Computed values

Formula & Symmetry & System & Method & Result \\
\hline
Sc$_4$CaO$_6$ & #63 & - & DFT-r2SCAN & calculated energy band gap 0.00 eV \\
Ga$_2$AlPAs$_2$ & #119 & - & DFT (LDA) & directional harmonic mean hole mass ⟨1/m$_h$*⟩⁻¹ 0.171 m0; polycrystalline shear modulus in the Voigt-Reuss-Hill approximation 47.71 GPa; Young's modulus E in the Hill approximation 119.1 GPa; C11 151.5 GPa; C12 28.40 GPa \\
ReCaO$_3$ & #167 & - & DFT-r2SCAN & net magnetization 0.00 μB/atom \\
beta-trilithium tantalate & #15 & C substitutional on O, at (0.17, 0.38, 0.86), Wyckoff 8f, defect E$_{form}$ minimized over allowed chemical potentials & r2SCAN with HSE06 band edges & ΔE$_f$(q = +4) with the Fermi energy at the VBM -7.36 eV; ΔE$_f$(q = +3) with the Fermi energy at the VBM -3.93 eV; ΔE$_f$(q = +1) with the Fermi energy at the VBM 1.96 eV; ΔE$_f$(q = -1) with the Fermi energy at the VBM 7.90 eV; ΔE$_f$(q = -2) with the Fermi energy at the VBM 11.35 eV \\